Calculated properties

Q: What does r²SCAN+rVV10 give for NiTe2Se2 (space group C2/m)?
A: The electrons per atom (filled shells, Ni 3d) is 8.8, the band centre from the Fermi level (filled shells, Ni 3d) is -2.60 eV, the electrons per atom (filled shells, Te 5s) is 1.9, the band centre from the Fermi level (filled shells, Te 5s) is -11.72 eV, the electrons per atom (filled shells, Te 5p) is 3.9 and the band centre from the Fermi level (filled shells, Te 5p) is -3.65 eV.

Q: What does r²SCAN+U give for NaWF6 (space group C2/m)?
A: The electrons per atom (filled shells, W 5d) is 2.9, the band centre from the valence band top (filled shells, W 5d) is -5.86 eV, the electrons per atom (filled shells, F 2p) is 5.5 and the band centre from the valence band top (filled shells, F 2p) is -5.10 eV.

Q: What does r²SCAN+U give for Mg2Mn3O8 (space group R3m)?
A: The electrons per atom (filled shells, Mn 3d) is 4.8, the band centre from the valence band top (filled shells, Mn 3d) is -3.89 eV, the electrons per atom (filled shells, O 2p) is 5.0 and the band centre from the valence band top (filled shells, O 2p) is -2.76 eV.

Q: What does DFT-r2SCAN give for Pd5PtZn4 (space group P4/mmm)?
A: The electrons per atom (filled shells, Pd 4d) is 9.5, the band centre from the Fermi level (filled shells, Pd 4d) is -3.12 eV, the electrons per atom (filled shells, Pt 5d) is 9.1, the band centre from the Fermi level (filled shells, Pt 5d) is -2.62 eV, the electrons per atom (filled shells, Zn 3d) is 10 and the band centre from the Fermi level (filled shells, Zn 3d) is -7.41 eV.

Q: What does r²SCAN+U give for Mn3Cr(PO4)6 (space group R3)?
A: The electrons per atom (filled shells, O 2p) is 4.9 and the band centre from the valence band top (filled shells, O 2p) is -2.98 eV.

Q: What does DFT-r2SCAN give for Ca2YSnN (space group P4/mmm)?
A: The electrons per atom (filled shells, Y 4d) is 1.8, the band centre from the Fermi level (filled shells, Y 4d) is -2.32 eV, the electrons per atom (filled shells, Sn 5s) is 1.5, the band centre from the Fermi level (filled shells, Sn 5s) is -7.17 eV, the electrons per atom (filled shells, Sn 5p) is 4.0 and the band centre from the Fermi level (filled shells, Sn 5p) is -1.66 eV.

Q: What does DFT-r2SCAN give for Ag5In2O6 (space group P-31m)?
A: The electrons per atom (filled shells, O 2p) is 5.0 and the band centre from the Fermi level (filled shells, O 2p) is -2.86 eV.

Q: What does DFT-r2SCAN give for AcGa3(BO3)4 (space group R32)?
A: The electrons per atom (filled shells, Ac 5f) is 0.4, the band centre from the valence band top (filled shells, Ac 5f) is -2.81 eV, the electrons per atom (filled shells, B 2p) is 1.0, the band centre from the valence band top (filled shells, B 2p) is -4.55 eV, the electrons per atom (filled shells, O 2p) is 4.9 and the band centre from the valence band top (filled shells, O 2p) is -2.94 eV.

Task: estimate the DFT-r2SCAN result for MgCo2S4 (space group Fd-3m).
Answer: electrons per atom (filled shells, Co 3d) 7.6, band centre from the valence band top (filled shells, Co 3d) -1.42 eV, electrons per atom (filled shells, S 3p) 4.8 and band centre from the valence band top (filled shells, S 3p) -3.27 eV

Q: What does DFT-r2SCAN give for ordered LaIn0.125Al0.875O3 (space group Pm-3m)?
A: The electrons per atom (filled shells, In 5p) is 0.6, the band centre from the valence band top (filled shells, In 5p) is -3.97 eV, the electrons per atom (filled shells, Al 3p) is 0.6, the band centre from the valence band top (filled shells, Al 3p) is -3.89 eV, the electrons per atom (filled shells, O 2p) is 5.0 and the band centre from the valence band top (filled shells, O 2p) is -2.19 eV.

Q: What does DFT-r2SCAN give for Ba2CaIr4Ge4 (space group Cmcm)?
A: The electrons per atom (filled shells, Ge 4p) is 3.1 and the band centre from the Fermi level (filled shells, Ge 4p) is -3.39 eV.

Q: What does r²SCAN+rVV10 give for C18H26N4O12Zn (space group P-1)?
A: The electrons per atom (filled shells, N 2p) is 3.7, the band centre from the valence band top (filled shells, N 2p) is -5.99 eV, the electrons per atom (filled shells, H 1s) is 0.6, the band centre from the valence band top (filled shells, H 1s) is -6.13 eV, the electrons per atom (filled shells, Zn 3d) is 10 and the band centre from the valence band top (filled shells, Zn 3d) is -4.08 eV.

Q: What does DFT-r2SCAN give for NdNi9In2 (space group P4/mbm)?
A: The electrons per atom (filled shells, In 5p) is 2.5 and the band centre from the Fermi level (filled shells, In 5p) is -3.87 eV.

Task: estimate the r²SCAN+rVV10 result for C11H5F4NO (space group P-1).
Answer: electrons per atom (filled shells, C 2p) 2.5, band centre from the valence band top (filled shells, C 2p) -5.47 eV, electrons per atom (filled shells, H 1s) 0.6, band centre from the valence band top (filled shells, H 1s) -6.66 eV, electrons per atom (filled shells, O 2p) 4.7 and band centre from the valence band top (filled shells, O 2p) -3.30 eV

Task: estimate the r²SCAN+rVV10 result for AgSn2Sb (space group R-3m).
Answer: electrons per atom (filled shells, Ag 4d) 9.8, band centre from the Fermi level (filled shells, Ag 4d) -5.14 eV, electrons per atom (filled shells, Sn 5s) 1.7, band centre from the Fermi level (filled shells, Sn 5s) -6.84 eV, electrons per atom (filled shells, Sn 5p) 2.5 and band centre from the Fermi level (filled shells, Sn 5p) -3.02 eV

Q: What does r²SCAN+rVV10 give for Mn2CrVTe6 (space group R3)?
A: The electrons per atom (filled shells, Mn 3d) is 5.5, the band centre from the Fermi level (filled shells, Mn 3d) is -3.63 eV, the electrons per atom (filled shells, Cr 3d) is 4.9, the band centre from the Fermi level (filled shells, Cr 3d) is -2.36 eV, the electrons per atom (filled shells, V 3d) is 3.8 and the band centre from the Fermi level (filled shells, V 3d) is -1.50 eV.